Simulation summary

| Formula | Space group | Functional | Result |
|---|---|---|---|
| tetragonal Be$_9$Mg$_2$Si$_2$ | I4/mcm | r2SCAN | unit-cell volume 1108 Å³; number of formula units Z 8 |
| rhombohedral zirconium vanadate | R-3 | r2SCAN | unit-cell volume (hexagonal axes) 582.0 Å³; number of atoms in the cell 30; volume per atom 19.40 Å³ |
| hexagonal SSeSn | P6$_3$mc | r2SCAN+rVV10 | unit-cell volume 147.6 Å³; number of atoms in the cell 6; volume per atom 24.60 Å³ |
| monoclinic GST-225 | Cm | PET-MAD-S 1.6 (machine-learned potential) | unit-cell volume (18 atoms) 573.8 Å³ |